First-principles data

crystal  space group  functional  result
Sn4Se3Te  Cmmm  mBEEF  unit cell volume 454.8 Å³; number of formula units Z 2
TaCoNiCu  Pmmm  PBEsol  unit-cell volume (4 atoms) 48.69 Å³
MgAgAs-type ScAuSn  -  OFR2  unit cell volume 265.2 Å³; number of formula units Z 4
ScNb2B6  P6/mmm  r²SCAN  unit cell volume (Z = 1) 84.20 Å³
Ga2AlN3  P3m1  PBE  unit cell volume (12 atoms) 136.6 Å³
Na2PbI4  Cmmm  LDA  cell volume 491.4 Å³; number of formula units Z 2
Mg11Zn4CrS16  I4/mmm  r²SCAN  unit-cell volume (64 atoms) 1101 Å³
BaSnHfZrO6  R3m  PBE  volume of the conventional unit cell (hexagonal axes, 30 atoms) 451.0 Å³
NiCu  P-6m2  LDA  cell volume V (Z = 1) 20.89 Å³
ScAlN2  R-3m  r²SCAN  cell volume (hexagonal axes) 117.8 Å³; number of formula units Z 3
Pd2CuIn3  P4/mmm  MACE-MPA-0 (machine-learned potential)  unit cell volume (Z = 1) 106.0 Å³
wurtzite boron monophosphide  -  SevenNet-l3i5 (machine-learned potential)  unit cell volume 47.00 Å³; number of formula units Z 2; volume per atom 11.75 Å³
Pb5HgS3Te3  P3m1  MS2  volume of the conventional unit cell 446.6 Å³; number of atoms in the cell 12
BaBeSe2  P3m1  PBE  cell volume (4 atoms) 120.3 Å³
Rb3CrF6  I4/mmm  PBEsol  cell volume V 382.4 Å³; number of atoms in the cell 20
RhCo2Pt  I-4m2  r²SCAN  unit cell volume 104.1 Å³; number of formula units Z 2
Mg4Zr4ZnCd  Cmmm  SG4  unit-cell volume 416.1 Å³; number of formula units Z 2
Ba2Zn5Si3  P4mm  r²SCAN  unit-cell volume 206.9 Å³; number of formula units Z 1; volume per atom 20.69 Å³
La3B2N4  Immm  r²SCAN+rVV10  volume of the unit cell (18 atoms) 254.3 Å³
TiZn2Al5  P-1  HSE06  volume of the conventional unit cell 129.0 Å³; number of formula units Z 1; volume per atom 16.13 Å³
Sr2Ti2SnO8  C2/m  HSE06  unit cell volume (Z = 2) 360.5 Å³
SrNd2Al2O7  I4/mmm  r²SCAN  unit cell volume 280.6 Å³; number of atoms in the cell 24
V2S2SeTe  P3m1  PBE+D3(BJ)  unit cell volume (12 atoms) 227.0 Å³
Y6GaSn2  P-62m  PBEsol  unit-cell volume (Z = 1) 244.6 Å³